Calculated properties

Ge2ON2 (space group Imm2)
functional: hybrid DFT (HSE06)
magnetic moment per formula unit: 0.00 μB

KBaInP2 (space group Pbcm)
functional: r2SCAN+rVV10
magnetic moment per formula unit: 0.00 μB

C3 Mn4 O1 (space group Cmmm, No. 65)
functional: hybrid DFT (HSE06)
remark: another spin order may be lower
magnetic moment per formula unit: 13.46 μB

Ag1 As4 Ga1 Ge1 Si1 (space group I-4, No. 82)
functional: DFT (r2SCAN)
magnetic moment per formula unit: 0.00 μB

La1 Mn5 O15 Sr4 (space group P-1, No. 2)
functional: r2SCAN+U
magnetic moment per formula unit: 0.00 μB

ZrGe2N4 (space group R-3)
functional: DFT (r2SCAN)
magnetic moment per formula unit: 0.00 μB